Simulation summary

Crystal & Symmetry & Theory & Conventional cell volume (Z = 2) [Å³] \\
\hline
C$_{14}$H$_{14}$N$_{2}$NiO$_{5}$S$_{2}$ & P$\bar{1}$ & r²SCAN+rVV10 & 760.0 \\